At the r²SCAN+rVV10 with HSE06 band edges level, an O-for-As substitution in As1 Ca1 Mg1 Sb1 Sr1 (No. 36) shows a number of singly occupied orbitals in the +1 charge state of 0.00, a number of singly occupied orbitals in the 0 charge state of 1 and a number of singly occupied orbitals in the -1 charge state of 0.00. According to r²SCAN+rVV10, Rb4Y3SbS8 (R-3m) has an energy above the convex hull of 17 meV/atom, a cohesive energy of the solid of 4.57 eV per atom, a mass per unit volume of 3.79 g/cm3 and a heat of formation with spin-orbit effects included of -1.835 eV per atom.